Calculated properties

r2SCAN predicts that CaNb3Se6 (space group No. 193) has an absorption of a small sphere in water (400 to 700 nm) of 8.7 μm²/μm³ and an absorption of a small sphere in water (700 to 1350 nm) of 0.36 μm²/μm³.